DFT results

r2SCAN predicts that CaLa$_{15}$Y$_{4}$ [P4/mmm] has a total spin moment of 0.00 μB per formula unit.
r2SCAN gives Sc2Co3Al [R32] a magnetic moment per formula unit of 3.35 μB.